Computed values

Formula  Space group  Functional  avg. Bader vol. (Eu) [Å3]  avg. Bader vol. (Re) [Å3]  avg. Bader vol. (O) [Å3]
EuRe2O8  P-3m1  r2SCAN+rVV10  18.4  11.4  16.7